Calculated properties

crystal; symmetry; functional; result
trigonal cadmium zinc sulfide (CdZnS₂); P3m1, trigonal; DFT-PBE; "conventional cell volume 91.86 Å³; number of formula units Z 1"
monoclinic potassium silver indium selenide (K₂AgIn₃Se₆); C2/c, monoclinic; DFT (r2SCAN); conventional cell volume (96 atoms) 2941 Å³
tetragonal tantalum niobium carbide (TaNbC₂); P4/mmm, tetragonal; DFT-PBEsol; "conventional cell volume 43.93 Å³; number of formula units Z 1"
Hf3Si4C7; R3m; DFT (r2SCAN); "conventional cell volume (hexagonal axes, Z = 3) 531.6 Å³; volume per atom 12.66 Å³"
tetragonal W₄Mo intermetallic; I4/m, tetragonal; EAM (force field); "conventional cell volume 158.8 Å³; number of formula units Z 2; volume per atom 15.88 Å³"
trigonal yttrium hafnium nitride (YHf₂N₃); P3̄m1, trigonal; DFT (r2SCAN); "conventional cell volume 74.58 Å³; number of atoms in the cell 6"
orthorhombic magnesium cadmium mercury sulfide (MgCdHg₃S₅); Imm2, orthorhombic; DFT (LDA); "conventional cell volume 480.7 Å³; number of formula units Z 2; volume per atom 24.04 Å³"
HfZrSi2S2; P4mm; PET-OMAD-S (machine-learned potential); "conventional cell volume 98.31 Å³; number of formula units Z 1"